1. CoPdPt2Ge2Si2 (I4mm): MACE-MPA-0 (machine-learned potential) conventional cell volume (Z = 2) 232.2 Å³, volume per atom 14.51 Å³
2. TiNb5C3 (R3, no. 146): PET-OMat-S (machine-learned potential) conventional cell volume (hexagonal axes) 380.9 Å³, number of atoms in the cell 27
3. Al2BiP (I-42d, no. 122): DFT (r2SCAN) conventional cell volume 408.0 Å³, number of formula units Z 4, volume per atom 25.50 Å³
4. Mg2ZnO3 (Cmc21): DFT (r2SCAN) conventional cell volume 283.4 Å³, number of atoms in the cell 24